Q: What does HSE06 hybrid DFT give for a cadmium–indium defect pair (Cd_{Ga}–In_{Ga}) in wurtzite gallium mononitride?
A: The (+/0) thermodynamic transition level above the valence band edge is 0.03 eV, the donor ionization energy (+/0) is 3.17 eV, the acceptor ionization energy (0/-) is 0.52 eV and the (0/-) thermodynamic transition level below the conduction band edge is 2.68 eV.

Q: What does r²SCAN+rVV10 give for NaTlIn2Br8 (R32)?
A: The average Na Bader charge is 0.89 e, the average Tl Bader charge is 0.79 e, the average In Bader charge is 1.45 e and the average Br Bader charge is -0.57 e.

When IrO2 (P42/mnm) is measured, the cohesive energy is 4.6736 eV per atom (tetragonal, 0 K).
Q: What does r2SCAN meta-GGA give for IrO2 (P42/mnm)?
A: The total DOS at the Fermi energy calculated with SOC is 0.46 per eV per atom and the cohesive energy per atom with spin-orbit coupling (SOC) is 5.01 eV atom⁻¹.

Q: What does r²SCAN+U give for PbVO3 (P4mm, tetragonal)?
A: The electric field gradient Vzz at Pb is -22.7 ×10²¹ V/m², the Pb-site field-gradient asymmetry parameter is 0.00, the electric field gradient Vzz at V is 9.71 ×10²¹ V/m², the V-site field-gradient asymmetry parameter is 0.00, the magnitude of the V quadrupole coupling constant is 12.2 MHz and the highest NQR transition frequency for V is 2.62 MHz.

Task: estimate the r2SCAN meta-GGA result for MnAl2SeS3 (P1).
Answer: elastic constant C24 -3.4 GPa, elastic constant C25 -1.2 GPa, elastic constant C26 -0.5 GPa, elastic constant C34 -2.3 GPa, elastic constant C35 -2.8 GPa and elastic constant C36 0.7 GPa

Q: What does r2SCAN meta-GGA give for K2SrZn2O4 (C2/m, monoclinic)?
A: The average self-force constant of K is 44 N/m, the average self-force constant of Sr is 143 N/m, the average self-force constant of Zn is 176 N/m and the average self-force constant of O is 135 N/m.

Task: estimate the r²SCAN+rVV10 with HSE06 band edges result for interstitial O in ZrMo2O8 (C2/m) (in the growth that favours it most).
Answer: formation energy at the VBM for charge state -2 7.63 eV

Task: estimate the a learned potential result for Se-Sb-Ge-Te glass (25 at.% Sb, 22 at.% Ge and 20.7 at.% Te, balance Se).
Answer: mass density 5.253 g cm⁻³, number density n 32.171 atoms/nm³ and mean number of nearest neighbours per atom 2.928